Simulation summary

compound & symmetry & theory & remark & result \\
\hline
La6CrO12 & R-3 & r2SCAN+SOC & The undoped crystal's own electrons and holes change the coefficient by 10 μV/K or more up to 10¹⁹ per cm³ at 900 K, and the second set's often at heavier doping and lower temperature too. Those values hang on the gap, and on giving electrons and holes the same relaxation time. r2SCAN usually makes a gap too narrow. HSE06 gives these bands a gap of 2.03 eV; The holes are so heavy that they may hop rather than move in bands, which the calculation assumes & undoped conductivity over relaxation time (a, 600 K) 0.00021 ×10¹⁸ per Ω m s; undoped conductivity over relaxation time (a, 900 K) 0.0095 ×10¹⁸ per Ω m s; undoped conductivity over relaxation time (c, 600 K) 0.00017 ×10¹⁸ per Ω m s; undoped conductivity over relaxation time (c, 900 K) 0.0081 ×10¹⁸ per Ω m s \\
Y4Ir4Ga intermetallic & C2/m, no. 12 & DFT-r2SCAN & - & states at the Fermi level per eV per atom of its element (Y 4d) 0.53; states at the Fermi level per eV per atom of its element (Ir 5d) 0.35; states at the Fermi level per eV per atom of its element (Ga 4s) 0.058; states at the Fermi level per eV per atom of its element (Ga 4p) 0.30 \\